Computed values

1. ScAlTaNbO<sub>8</sub> (Cm): MACE-MPA-0+D3(BJ) (machine-learned potential) unit cell volume (24 atoms) 312.5 Å³
2. HgGaCl4 (P-1): HSE06+D3 unit cell volume 352.8 Å³, number of atoms in the cell 12, volume per atom 29.40 Å³
3. CsLiTa<sub>2</sub>O<sub>6</sub> (Fm-3m): PBEsol unit cell volume (40 atoms) 520.4 Å³, volume per atom 13.01 Å³
4. ScRu<sub>2</sub> (Fd-3m): LDA unit cell volume 374.5 Å³, number of atoms in the cell 24
5. Rb<sub>2</sub>Cu<sub>2</sub>TeS (Pmmn): r2SCAN unit cell volume 412.9 Å³, number of formula units Z 2, volume per atom 34.41 Å³
6. matlockite-type strontium fluorobromide: r2SCAN unit cell volume 131.8 Å³, number of atoms in the cell 6
7. RhPdAl<sub>2</sub> (P4/mmm): r2SCAN unit cell volume 54.92 Å³, number of formula units Z 1, volume per atom 13.73 Å³
8. LiTi2C (R3m): rev-vdW-DF2 unit cell volume (hexagonal axes, 12 atoms) 181.0 Å³
9. BaLaRh<sub>4</sub> (F-43m): r2SCAN unit cell volume 463.9 Å³, number of formula units Z 4
10. TaPd (P4/nmm): PBEsol unit cell volume (Z = 2) 64.44 Å³, volume per atom 16.11 Å³
11. BiBa2NbO6 (P4/mmm): PBE unit cell volume 161.7 Å³, number of atoms in the cell 10
12. tetragonal scheelite lutetium niobate: AM05 unit cell volume (Z = 4) 283.5 Å³
13. CoNi<sub>3</sub>Si<sub>8</sub> (Pm-3m): MACE-MPA-0 (machine-learned potential) unit cell volume 159.2 Å³, number of atoms in the cell 12, volume per atom 13.27 Å³
14. KO (P-62m): PBEsol unit cell volume (12 atoms) 213.0 Å³
15. Ti8CN3 (C222): r2SCAN unit cell volume 307.5 Å³, number of formula units Z 2
16. Pd<sub>2</sub>SiGe<sub>2</sub> (R3m): PET-OMat-S (machine-learned potential) unit cell volume (hexagonal axes) 636.5 Å³, number of atoms in the cell 30, volume per atom 21.22 Å³